formula & space group & method & constant-volume specific heat capacity at 298 K [J/(g K)] \\
\hline
Na5Nd4Si4O16F & I-4 & r2SCAN & 0.519 \\
ZnAl$_{2}$Te$_{2}$Se$_{2}$ & #1 & r²SCAN+rVV10 & 0.303 \\
Li$_{2}$In$_{2}$SiS$_{6}$ & #9 & r2SCAN & 0.517 \\
MgNiF$_{4}$ & #109 & r²SCAN+U & 0.771 \\
Sr$_{4}$LaO(BO$_{3}$)$_{3}$ & #8 & r2SCAN & 0.469 \\
tetradymite-type Bi$_{2}$Te$_{2}$Se & #166 & r²SCAN+rVV10 & 0.163 \\
Na4CdP2 & R-3m & r²SCAN+rVV10 & 0.617 \\
Cd$_{3}$BeS$_{4}$ & #215 & r2SCAN & 0.374 \\